First-principles data

We ran r²SCAN on BaPd₂Zn₂ [Fddd] and found that its average volume per atom is 22.4 Å^3/atom.